Calculated properties

Compound	Symmetry	Case	Theory	Result
thorium oxytelluride	P4/nmm, no. 129	temperature: 300	PET-OMat, anharmonic (SCPH), on a structure that the potential relaxed and DFT didn't	vibrational free energy at 300 K from SCPH with a machine-learned potential -22.3 meV atom⁻¹; lowest temperature of dynamical stability from SCPH with an MLIP 0.0 K
LaCu$_{3}$Ga$_{4}$O$_{12}$ (lanthanum copper gallium oxide)	C2/m, no. 12	-	DFT (r2SCAN)	calculated density 5.45 g/cc; energy above the lowest-energy combination of other phases 46 meV atom⁻¹; E$_{coh}$ 4.78 eV per atom